Simulation summary

Task: estimate the HSE06 + SOC result for the InGaN (18.75% In)–GaN heterointerface on Mg0.3125Zn0.6875O(10−10).
Answer: ΔE_c (second layer relative to the first layer) 0.442 eV, theoretical band gap E_g of the first layer 2.483 eV and theoretical band gap E_g of the second layer 3.052 eV

Task: estimate the r²SCAN result for InRh5S8 (indium rhodium sulfide) [F-43m, No. 216].
Answer: interband part of Im ε(ω) at a photon energy of 0.5 eV 8.4, interband part of Im ε(ω) at a photon energy of 0.75 eV 8.2, interband part of Im ε(ω) at a photon energy of 1 eV 8.2, interband part of Im ε(ω) at a photon energy of 1.25 eV 13, interband part of Im ε(ω) at a photon energy of 1.5 eV 16 and interband part of Im ε(ω) at a photon energy of 2 eV 16

Q: What does r²SCAN give for Pb3(AsO4)2 (lead(II) arsenate) [R-3m, No. 166] (remark: has imaginary modes)?
A: The most imaginary phonon frequency is -85 1/cm, the upper limit of the phonon spectrum is 891 1/cm and the highest long-wavelength LO phonon frequency ω_LO is 891 1/cm.

Q: What does HSE06 give for BaCN2 (barium cyanamide) [P3121, No. 152]?
A: The theoretical energy gap is 4.25 eV.

Q: What does r²SCAN give for V4AuSiC2 [P-6m2]?
A: The ρ_ab (phonon-limited, 300 K) is 36.00 μΩ cm, the phonon contribution to the c-axis resistivity at 300 K is 52.67 μΩ cm, the electron-phonon coupling constant λ is 0.446 and the electronic mean free path ℓ at 300 K is 3.712 nm.

Task: estimate the r2SCAN+U result for CuMgNi2O4 (copper magnesium nickel oxide) [I4/mmm, No. 139] (remark: the magnetic order is undecided).
Answer: total magnetic moment per atom 0.00 μB/atom

Q: What does PBEsol give for the (100) surface of RhCo2Ni [I4/mmm] (5.4 Å film)?
A: The workfunction is 4.93 eV.

Q: What does r²SCAN give for ZnGaAlSe4 (zinc gallium aluminum selenide) [I-4, No. 82]?
A: The conduction-band effective mass is 0.21 m_e.

Q: What does r²SCAN give for a (0 0 1)-oriented surface of YAg2CuF8 (yttrium silver copper fluoride) [P-1, No. 2] (terminated by 0.5 Ag (out of AgF), with F, F, Y, F, F, AgF and F beneath)?
A: The workfunction is 6.99 eV.

Q: What does r2SCAN+rVV10 give for GeS2 (001) covered by AlInN2 (110) [wurtzite (10-10)]?
A: The work of separation is 0.62 J/m2, the shortest distance across the interface is 1.90 Å and the interface dipole potential step ΔV is -0.05 eV.

Task: estimate the HISS result for a (0 1 0)-oriented surface of La3Ni2Ge2 (lanthanum nickel germanide) [Immm, No. 71] (slab thickness = 8.6 Å).
Answer: mean density of states in a window of roughly ±0.2 eV centred on E_F 0.369 states/eV per atom

Task: estimate the r²SCAN result for ZnNiP (zinc nickel phosphide) [F-43m, No. 216].
Answer: enthalpy of formation -0.20 eV/atom